Calculated properties

[r²SCAN] Ta2MnFeIr2Zn2 (space group P-4m2): hull distance = 54 meV/atom, cohesive energy (E_coh) = 5.47 eV per atom, DOS at EF = 0.53 per eV per atom, band-structure Sommerfeld coefficient γ_band = 10.00 mJ/(mol K²), volumetric mass density = 14.09 g/cc, DFT+SOC formation energy = -0.348 eV per atom